{"formula": "B19 AuTi", "sg": "Pmma", "xc": "DFT-r2SCAN", "longest Au–neighbour distance in the first coordination sphere [Å]": 2.983}